DFT results

With optB88-vdW, we obtain for In3P2As (space group P-3m1, no. 164) (+0.5% strain applied along the [0001] axis) a volume of 22 Å³/atom.
Calculations on Hf3Ta2InGaSi (space group P21/m, no. 11) with r²SCAN yield a volume of 19 Å³/atom.